According to r2SCAN, AlBaSi [Pnma] has an interband ε2 (0.5 eV) of 34, an interband ε2 (0.75 eV) of 20, an interband ε2 (1 eV) of 19, an interband ε2 (1.25 eV) of 18, an interband ε2 (1.5 eV) of 13 and an interband ε2 (2 eV) of 9.9. At the r2SCAN level, PuS2 [P4/nmm] shows an interband ε2 (3 eV) of 5.3 and an interband ε2 (5 eV) of 5.9. According to r2SCAN, TaPd3Au2 [Cmmm] has an interband ε2 (0.5 eV) of 28, an interband ε2 (0.75 eV) of 31, an interband ε2 (1 eV) of 42, an interband ε2 (1.25 eV) of 39, an interband ε2 (1.5 eV) of 34 and an interband ε2 (2 eV) of 28. At the r2SCAN level, Zn11CaSi [C2/m] shows an interband ε2 (3 eV) of 14 and an interband ε2 (5 eV) of 3.4.